Task: estimate the DFT-r2SCAN result for tetragonal SrAu₂Si₂ (space group I4/mmm, no. 139).
Answer: Fermi-surface rms of the electron group velocity 0.91 ×10⁶ m/s, ħω_ln 12 meV, Allen–Dynes root-mean-square phonon frequency ω_2 21 meV, product λ⟨ω²⟩ of electron-phonon coupling strength and mean-square phonon energy 200 meV², phonon energy at which the cumulative electron-phonon coupling λ(ω) reaches half its total 7.8 meV and high-energy cut-off of the phonon spectrum 48 meV

Q: What does DFT-r2SCAN give for orthorhombic Zr₃S (space group Cmcm, no. 63)?
A: The Fermi-surface rms of the electron group velocity is 0.32 ×10⁶ m/s, the ħω_ln is 18 meV, the Allen–Dynes root-mean-square phonon frequency ω_2 is 20 meV, the product λ⟨ω²⟩ of electron-phonon coupling strength and mean-square phonon energy is 160 meV², the phonon energy at which the cumulative electron-phonon coupling λ(ω) reaches half its total is 18 meV and the high-energy cut-off of the phonon spectrum is 40 meV.

Q: What does DFT-r2SCAN give for C15 SrAl₂?
A: The Fermi-surface rms of the electron group velocity is 0.76 ×10⁶ m/s, the ħω_ln is 20 meV, the Allen–Dynes root-mean-square phonon frequency ω_2 is 22 meV, the product λ⟨ω²⟩ of electron-phonon coupling strength and mean-square phonon energy is 220 meV², the phonon energy at which the cumulative electron-phonon coupling λ(ω) reaches half its total is 24 meV and the high-energy cut-off of the phonon spectrum is 36 meV.

Q: What does PBEsol+SOC give for tetragonal CaPtSi₃ (space group I4mm, no. 107)?
A: The Fermi-surface rms of the electron group velocity is 0.69 ×10⁶ m/s, the ħω_ln is 20 meV, the Allen–Dynes root-mean-square phonon frequency ω_2 is 27 meV, the product λ⟨ω²⟩ of electron-phonon coupling strength and mean-square phonon energy is 320 meV², the phonon energy at which the cumulative electron-phonon coupling λ(ω) reaches half its total is 20 meV and the high-energy cut-off of the phonon spectrum is 52 meV.